First-principles data

When SmCuSn (P63mc) is calculated with r²SCAN with spin–orbit coupling (remark: The undoped crystal's own electrons and holes change the coefficient by 10 μV/K or more up to 10²⁰ per cm³ at 300 K, up to 10²⁰ at 600 K and up to 10²¹ at 900 K, and the second set's often at heavier doping and lower temperature too. Those values, of which some even have their sign reversed, hang on the overlap, and on giving electrons and holes the same relaxation time. r2SCAN can close a real gap. In the DFT code and without spin-orbit coupling, HSE06 gives these bands no gap), the intrinsic conductivity per unit relaxation time (σ/τ) at T = 300 K is 66 ×10¹⁸ per Ω m s, the intrinsic conductivity per unit relaxation time (σ/τ) at T = 600 K is 66 ×10¹⁸ per Ω m s and the intrinsic conductivity per unit relaxation time (σ/τ) at T = 900 K is 67 ×10¹⁸ per Ω m s.

When Ca2SnBr6 (R-3m) is calculated with r²SCAN+rVV10, the mass density is 3.83 g/cm^3, the formation energy with respect to competing phases is 19 meV per atom and the cohesive energy Ec is 3.66 eV per atom.

When Fe₅Si (#12) (no spin) is calculated with DFT (r2SCAN), the D(E) averaged from about 0.2 eV below to about 0.2 eV above EF is 1.500 states/eV per atom and the ΔE relative to the FM-initialized calculation is 716.5 meV per Fe atom.

When Co₄Si(110) surface (#87) (terminated by a half layer of Si, with Co beneath) is calculated with DFT (r2SCAN), the μ_loc (topmost Co atoms) is 1.94 Bohr magnetons.

When K₂NiP₂ (#63) is calculated with hybrid DFT (HSE06), the theoretical band gap is 1.85 eV.

We ran DFT (r2SCAN) on La₄Pd₁₂Ag (#229) and found that its Fermi-level density of states is 0.24 per eV per atom.

When In migration by the interstitial mechanism in Si3N4 (β-phase, charge +1) is calculated with CCSD(T) embedded in RPA+ (remark: this method missed its lab check), the ΔEm ([0 0 1] direction) is 0.04 eV.

When Ba5Bi3O11 (Amm2) is calculated with r²SCAN+rVV10, the mass density is 7.15 g/cm^3, the formation energy with respect to competing phases is 78 meV per atom, the cohesive energy Ec is 4.78 eV per atom and the D(EF) is 0.04 per eV per atom.

We ran DFT (r2SCAN) on Ag6MnGeS8 (F-43m) (remark: without LO-TO splitting) and found that its highest-frequency Γ mode without LO–TO splitting is 386 cm⁻¹.

When SrCaHgPb (F-43m) is calculated with DFT (r2SCAN), the average electron effective mass is 0.12 mₑ.

When In₅N₄ (#166) is calculated with r²SCAN+rVV10, the mass density is 6.81 g/cm^3, the formation energy with respect to competing phases is 92 meV per atom, the cohesive energy Ec is 3.64 eV per atom and the D(EF) is 0.29 per eV per atom.

When La₄Pd₁₀In₂₁(001) surface (#12) (terminated by 2 In, with La beneath) is calculated with DFT (r2SCAN), the E_vac − EF is 3.76 eV.